DFT results

crystal; symmetry; system; functional; result
monoclinic gallium sesquitelluride (Ga₂Te₃); Cm; -; r2SCAN+rVV10; DOS(EF) 0.24 per eV per atom
tetragonal Au₅PdZn₈; I-4; -; r²SCAN; "width of the hyperbolic frequency range 0.00 eV; average interband ε₂ between 800 and 2500 nm 74"
monoclinic F₁₁Ni₆O; Cm; -; r2SCAN+U; "electric field gradient Vzz at O 16.8 ×10²¹ V/m²; oxygen electric field gradient (EFG) asymmetry parameter 0.13; magnitude of e²qQ/h at the O site 10.4 MHz; max. NQR freq. (O) 3.11 MHz"
luzonite Ga₀.₇₅Al₀.₂₅As(110) surface; P-43m; terminated by Ga₂As₂ over GaAlAs₂, from the bulk band edges; r²SCAN; surface EA 3.98 eV